Computed values

Task: estimate the DFT-r2SCAN result for SrFe4Si6 (I-42m).
Answer: mean Sr Bader volume 15.2 Å^3, mean Fe Bader volume 12.5 Å^3 and mean Si Bader volume 15.6 Å^3